Calculated properties

orthorhombic BrSSm in Pmmn by r2SCAN+rVV10 → cell volume V 181.9 Å³, number of atoms in the cell 6
orthorhombic Cs2GaSb4Zn3 in C222 by r2SCAN+rVV10 → cell volume 604.8 Å³, number of atoms in the cell 20
orthorhombic Al2Cu2MgNiZr3 in Amm2 by AM05 → volume of the unit cell (18 atoms) 297.1 Å³
tetragonal Pt6SnZn in P4/mmm by MACE-MPA-0 (machine-learned potential) → conventional cell volume 127.4 Å³, number of formula units Z 1, volume per atom 15.92 Å³
orthorhombic CuF4K in Pbcm by r2SCAN+rVV10 → unit cell volume (Z = 4) 316.6 Å³
monoclinic AlGaPSb in P2/m by PET-OMat-S+D3(BJ) (machine-learned potential) → unit-cell volume 198.6 Å³, number of formula units Z 2, volume per atom 24.82 Å³
cubic Ne (neon) in Im-3m by PET-MAD-S 1.6+D3(BJ) (machine-learned potential) → cell volume 33.94 Å³, number of atoms in the cell 2
trigonal AmK3O6Sb2 in P-3m1 by DFT-r2SCAN → volume of the conventional unit cell (12 atoms) 234.2 Å³
monoclinic Ho2Na3S6Tb in C2/m by DFT-r2SCAN → cell volume V 539.8 Å³, number of formula units Z 2
PbCd12Zn3S16 in I-43m by r2SCANh → unit-cell volume (64 atoms) 1574 Å³, volume per atom 24.59 Å³
tetragonal TiO2 (titanium(IV) oxide) in P42/nmc by DFT-r2SCAN → volume of the unit cell (6 atoms) 59.03 Å³, volume per atom 9.839 Å³
monoclinic K2O3PbSn in C2 by SevenNet-l3i5 (machine-learned potential) → cell volume 629.6 Å³, number of formula units Z 4, volume per atom 22.49 Å³
rhombohedral AgAl7 in R-3m by EAM (force field) → volume of the unit cell (hexagonal axes) 398.9 Å³, number of formula units Z 3, volume per atom 16.62 Å³
Na2TaSBr5 in I4mm by r2SCAN+rVV10 → volume of the unit cell 537.5 Å³, number of atoms in the cell 18, volume per atom 29.86 Å³
cubic Pb3Se4Zn in Pm-3m by r2SCAN+SOC → volume of the conventional unit cell 216.2 Å³, number of atoms in the cell 8, volume per atom 27.02 Å³
V2WTa2 in R-3m by DFT-r2SCAN → unit cell volume (hexagonal axes, Z = 3) 234.8 Å³